SrWO₃ (Imma); PBEsol; volume 12.5 Å³/atom
Mg4Zn3Sn (P4/mmm); r2SCAN; volume 18.9 Å³/atom